Simulation summary

- RhTaO4 in I41md: r²SCAN (remark: signs depend on the cell's orientation) e15 -0.50 C/m2, e31 0.22 C/m2, e33 0.73 C/m2
- WRu2Ir in #40: r²SCAN lightness (L*) 83, a* value -1, color parameter b* -1, colour coordinate C* (CIELAB) 1
- Hf2CSb in #166: r²SCAN density of states at the Fermi level 0.45 per eV per atom
- Sr2Ag4InGe3 in P-4m2: r²SCAN reflection dip wavelength λ_dip 460 nm, reflectance R(λ_dip) 34 %
- La3Pd2Ge3 in Cmcm: r²SCAN principal EFG component Vzz at the Pd site 16.8 ×10²¹ V/m², (Vxx − Vyy)/Vzz at the Pd site 0.14, size of the Pd NMR quadrupolar coupling CQ 268 MHz, max. NQR freq. (Pd) 80.1 MHz
- SrPd2Bi in #166: r²SCAN+rVV10 ρλ product along the least favorable axis 48.9 ×10⁻¹⁶ Ω m²
- Li2MgCl4 in #65: SCAN+rVV10 conduction-band effective mass 0.40 m0
- K2FeIO6 in #225: HSE06 theoretical band-gap energy 2.32 eV
- Mg4ZnIn5 in P4/mmm: r²SCAN shortest Zn–In distance 3.02 Å, shortest Mg–In distance 3.15 Å
- vacancy-ordered double perovskite cesium hexachloroplatinate: r²SCAN+rVV10 ΔHf -1.59 eV per atom
- MnMo2F12 in #2: HSE06 theoretical Eg (1L) 2.38 eV
- Hf3Al3C in #227: r²SCAN compression modulus 144 GPa
- La2Ni2I in #187: r²SCAN theoretical band-gap energy 0.00 eV
- FrUCl5 in #12: r²SCAN+U shortest U–Cl distance 2.58 Å, shortest Fr–Cl distance 3.73 Å
- lanthanum ditelluride in #28: r²SCAN+rVV10 plasma frequency 1.16 eV, RMS Fermi velocity 4.15 ×10⁵ m/s, bulk resistivity × electron mean free path 174 ×10⁻¹⁶ Ω m², ωp,min 0.37 eV, maximum plasma frequency 1.60 eV, ρ × λ (best axis) 99.8 ×10⁻¹⁶ Ω m²
- BaCaAs2 in P-6m2, electrons: HSE06+SOC Seebeck coefficient S at T = 300 K and doping concentration 1e+18 cm⁻³ -364 μV/K, Seebeck coefficient S at T = 300 K and doping concentration 1e+19 cm⁻³ -179 μV/K, Seebeck coefficient S at T = 300 K and doping concentration 1e+20 cm⁻³ -57 μV/K
- Bi2MgMnO6 in #146: r²SCAN+U and HSE06 maximum thickness-shear electromechanical coupling coefficient k² 28.8 %, maximum e31,f of a clamped film 3.65 C/m2, maximum thin-film energy harvesting figure of merit 23.2 GPa
- Ti5In2C3 in R-3m: r²SCAN Bader partial charge averaged over Ti sites 1.55 e, Bader partial charge averaged over In sites -0.82 e, Bader partial charge averaged over C sites -2.04 e
- Sc5Bi4Se in I4/mmm: r²SCAN+rVV10 Fermi-level DOS including spin-orbit effects 0.31 per eV per atom
- ordered W0.5Mo0.5Rh in #25: r²SCAN reflection dip wavelength λ_dip 650 nm, reflectance R(λ_dip) 56 %
- Ba2BiAs2 in #65: r²SCAN+rVV10 density of states at the Fermi level 0.35 per eV per atom
- NaLa4Se5 in #87: r²SCAN+rVV10 reflectance at 450 nm 11 %, reflectance at 550 nm 17 %, reflectance at 633 nm 11 %, reflectance at 650 nm 10 %
- CuAu-I-type GaSb0.5As0.5, (001) slab, top layer half a plane of Ga, then As, from the bulk band edges: r²SCAN+rVV10 VBM depth below vacuum 4.64 eV
- CuTaS3 in #62: r²SCAN+SOC (remark: The undoped crystal's own electrons and holes change the coefficient by 10 μV/K or more up to 10¹⁹ per cm³ at 600 K and up to 10²⁰ at 900 K, and the second set's often at heavier doping and lower temperature too. Those values, of which some even have their sign reversed, hang on the gap, and on giving electrons and holes the same relaxation time. r2SCAN usually makes a gap too narrow) intrinsic S at T = 300 K (DOS scattering model) -170 μV/K, intrinsic S at T = 600 K (DOS scattering model) -132 μV/K, intrinsic S at T = 900 K (DOS scattering model) -144 μV/K